Within r2SCAN, RuP₃O₉ (No. 15) is found to have a volume of the unit cell of 647.9 Å³ and a number of atoms in the cell of 52.
Li2CaSiSe4 (I-4) was studied in r2SCAN50, where its volume of the unit cell (Z = 2) equals 411.6 Å³ and its volume per atom equals 25.73 Å³.
Within HISS, Au4GeBi2S (I4/mmm) is found to have a volume of the unit cell of 341.9 Å³ and a number of atoms in the cell of 16.
Within r2SCAN+U, Ca₈Ni₁₅SiO₂₄(O₂)₈ (No. 8) is found to have a volume of the unit cell of 1651 Å³ and a number of atoms in the cell of 128.
hexagonal close-packed Ir was studied in PBE, where its volume of the unit cell (2 atoms) equals 29.09 Å³.
PbTi₂O₆ (No. 162) was studied in r2SCAN, where its volume of the unit cell equals 102.8 Å³, its number of atoms in the cell equals 9 and its volume per atom equals 11.42 Å³.
Cu₄CdP₁₀ (No. 160) was studied in r2SCAN, where its volume of the unit cell (hexagonal axes) equals 838.3 Å³ and its number of formula units Z equals 3.
Cs₂OsO₂F₄ (No. 12) was studied in LDA, where its volume of the unit cell equals 299.7 Å³ and its number of formula units Z equals 2.
TaMoO₅ (No. 129) was studied in mBEEF, where its volume of the unit cell equals 195.1 Å³ and its number of formula units Z equals 2.
Within r2SCAN+rVV10, VTaCTe2 (P3m1) is found to have a volume of the unit cell of 92.95 Å³ and a number of atoms in the cell of 5.
Within r2SCAN+rVV10, Bi2GeS4 (Pnma) is found to have a volume of the unit cell of 687.4 Å³ and a number of atoms in the cell of 28.
Within PBEsol, Hf₃Te (No. 82) is found to have a volume of the unit cell (32 atoms) of 686.0 Å³.
TaNb2N3 (Amm2) was studied in MACE-MPA-0 (machine-learned potential), where its volume of the unit cell (12 atoms) equals 130.9 Å³.
InB3P4 (I-42m) was studied in r2SCAN, where its volume of the unit cell (16 atoms) equals 233.1 Å³ and its volume per atom equals 14.57 Å³.
Ta₂NbAl₆ (No. 21) was studied in PET-OMat-S (machine-learned potential), where its volume of the unit cell (Z = 2) equals 303.5 Å³.
SiC (C2/c) was studied in PET-OMAD-S (machine-learned potential), where its volume of the unit cell equals 172.0 Å³ and its number of atoms in the cell equals 16.